DFT results

Within DFT-PBEsol, SnPO3F [Cc] is found to have a density of 3.39 g/cm3.
antifluorite Li2Se(1 1 1) surface was studied in r²SCAN+rVV10, where its surface energy equals 0.42 J m⁻².